First-principles data

formula  symmetry  theory  remark  result
Al<sub>3</sub>In<sub>4</sub>Si<sub>3</sub>O<sub>12</sub>Br  P-43n, No. 218  r2SCAN+rVV10  -  cell volume (46 atoms) 820.6 Å³
Ga4Y3N7  R3m  PET-OMAD-S (machine-learned potential)  -  cell volume (hexagonal axes, 42 atoms) 591.1 Å³
Ga<sub>12</sub>O<sub>17</sub>  P6<sub>3</sub>/mmc, No. 194  DFT-r2SCAN  -  cell volume 693.1 Å³; number of formula units Z 2
AlNb<sub>4</sub>N<sub>3</sub>  P6<sub>3</sub>/mmc, No. 194  DFT-PBEsol  -  cell volume 195.7 Å³; number of formula units Z 2; volume per atom 12.23 Å³
NaGaSe2  I4/mcm  PET-OMat-S (machine-learned potential)  -  cell volume 383.4 Å³; number of atoms in the cell 16; volume per atom 23.97 Å³
wurtzite magnesium telluride  P6<sub>3</sub>mc, No. 186  PET-MAD-S 1.6 (machine-learned potential)  -  cell volume 135.3 Å³; number of atoms in the cell 4; volume per atom 33.82 Å³
Ag<sub>2</sub>Rb<sub>5</sub>KBr<sub>4</sub>  C2/m, No. 12  DFT-r2SCAN  -  cell volume 1018 Å³; number of atoms in the cell 24; volume per atom 42.41 Å³
ZnN<sub>2</sub>F<sub>2</sub>  C2/m, No. 12  PBEsol+D3  doubtful: the cell isn't fully relaxed  cell volume (10 atoms) 130.7 Å³